Computed values

compound & space group & case & method & remark & result \\
\hline
MgSn$_{4}$Te$_{5}$ & R$\bar{3}$m & - & r2SCAN+rVV10 & - & averaged Mg self-IFC 37 N/m; averaged Sn self-IFC 43 N/m; averaged Te self-IFC 57 N/m \\
SrBiSe$_{3}$ & C2/m & - & r2SCAN+rVV10 & - & effective electron mass in the b direction 0.079 m0; conduction-band effective mass 5° off the bc-plane normal 2.2 m0; m$_{e}$* at 5° from c 3.5 m0 \\
Cu$_{2}$ZnGeTe$_{4}$ & I$\bar{4}$ & uniaxially strained by +2% along [100] & DFT (LDA) & - & average volume per atom 26.4 Å^3/atom \\
CuInZrSe$_{3}$ & Cmcm & - & r2SCAN with spin–orbit coupling & The undoped crystal's own electrons and holes change the coefficient by 10 μV/K or more up to 10¹⁹ per cm³ at 600 K and up to 10²⁰ at 900 K, and the second set's often at heavier doping and lower temperature too. Those values hang on the gap, and on giving electrons and holes the same relaxation time. r2SCAN usually makes a gap too narrow. HSE06 gives these bands a gap of 0.78 eV & 300 K thermoelectric power (TEP) without doping 49 uV/K; 600 K thermoelectric power (TEP) without doping -10 uV/K; 900 K thermoelectric power (TEP) without doping -15 uV/K \\
cubic Mg$_{3}$NF$_{3}$(100) with a tetragonal CdGeAs$_{2}$(100) overlayer & - & - & r2SCAN+rVV10 & - & separation work 0.88 J/m²; smallest cross-interface atomic separation 1.93 Å; interface dipole 1.55 eV \\
Fe5Ni5Cu2 & C2/m & - & r2SCAN with spin–orbit coupling & - & magnetization due to electron spin 1.55 T \\
Ni$_{3}$Cr$_{2}$Sb(PO$_{4}$)$_{6}$ & R3 & 121Sb Mössbauer spectrum & DFT-r2SCAN & - & antimony isomer shift referenced to InSb 9.16 mm/s; e²qQ for Sb -0.14 mm/s; EFG V$_{zz}$ (Sb) 0.31 ×10²¹ V/m²; Sb quadrupolar asymmetry parameter η$_{Q}$ 0.00 \\
La2Y3Ni2 & C2/m & (010) surface, ending in La2Y3Ni2 over La2Y3Ni2 & DFT-r2SCAN & - & surface relaxation Δz of the outer Ni atoms (relative to the slab center, outward positive) -0.29 Å; surface relaxation Δz of the outer La atoms (relative to the slab center, outward positive) 0.05 Å \\